First-principles data

Q: What does r2SCAN meta-GGA give for MgMn5Rh6 [Immm]?
A: The states at the Fermi level is 0.66 per eV per atom.

Measurements on CaCl2 (Pnnm) find a = 6.24, c = 4.2 Å (on the paper's own axes) and a density of 2.15 g/cm³ (given as specific gravity).
Q: What does DFT (PBEsol) give for orthorhombic calcium chloride [Pnnm, orthorhombic]?
A: The lattice constant a is 6.188 Å, the lattice constant b is 6.417 Å, the lattice constant c is 4.127 Å, the density is 2.249 g/cm³ and the mean distance to the nearest neighbour is 2.720 Å.

Task: estimate the r2SCAN meta-GGA result for SrReO$_3$ [Cmc2$_1$, orthorhombic].
Answer: density 8.16 g/cm³ and cohesive energy 5.75 eV/atom

Q: What does r2SCAN meta-GGA give for RbMgScF$_6$ [Imma, orthorhombic]?
A: The mean Bader basin volume (Rb) is 30.1 Å³, the mean Bader basin volume (Mg) is 4.4 Å³, the mean Bader basin volume (Sc) is 8.0 Å³ and the mean Bader basin volume (F) is 16.2 Å³.

Q: What does r2SCAN meta-GGA give for SrSiF [R$\bar{3}$m, rhombohedral] (300 K)?
A: The frequency below which heat is carried (50%) is 62 cm-1 and the frequency below which heat is carried (90%) is 175 cm-1.

Q: What does r2SCAN+rVV10 give for the (100) Tl$_3$CdICl$_4$ surface [C2/m, monoclinic]?
A: The surface energy is 0.2 J/m2.

Q: What does r2SCAN meta-GGA give for In$_2$GaAl$_2$P$_5$ [I$\bar{4}$m2, tetragonal]?
A: The hole mass (harmonic mean over directions) is 0.278 m_e.

Task: estimate the optPBE-vdW result for Ca$_2$InSbO$_6$ [C2/m, monoclinic] (biaxially strained by +0.8% in the (100) plane).
Answer: volume 13 Å³/atom

Q: What does r2SCAN meta-GGA give for SrSbO$_2$Te [Cmcm, orthorhombic]?
A: The elastic constant (C44) is 23.3 GPa, the elastic constant (C55) is 3.7 GPa and the elastic constant (C66) is 16.6 GPa.

Q: What does r2SCAN meta-GGA give for V$_4$C$_3$ [I4/mmm, tetragonal]?
A: The volume is 10 Å³/atom.

Q: What does r2SCAN+rVV10 give for Na(110) (Im$\bar{3}$m) on top of CuBSe$_2$(101) (I$\bar{4}$2d)?
A: The shortest distance across is 2.61 Å and the interface dipole is -1.85 eV.

Q: What does G0W0 from r2SCAN (with r2SCAN's spin-orbit coupling added) give for Sr$_3$Cd$_2$As$_2$Se$_2$ [R$\bar{3}$m, rhombohedral]?
A: The calculated least direct gap by G0W0 with spin-orbit coupling is 1.67 eV and the calculated excess of the least direct gap over the band gap by G0W0 with spin-orbit coupling is 0.04 eV.